First-principles data

crystal & space group & theory & result \\
\hline
Pt$_{8}$In & No. 139 & N12 & unit-cell volume (Z = 2) 280.0 Å³ \\
LaMg$_{2}$Si$_{2}$ & No. 123 & r2SCAN meta-GGA & unit-cell volume 108.6 Å³; number of formula units Z 1 \\
Ni3Pd13Te2 & C2/m & r2SCAN meta-GGA & unit-cell volume 546.1 Å³; number of atoms in the cell 36 \\
Sc$_{4}$Mg$_{3}$Fe & No. 229 & r2SCAN meta-GGA & unit-cell volume 347.0 Å³; number of formula units Z 2; volume per atom 21.69 Å³ \\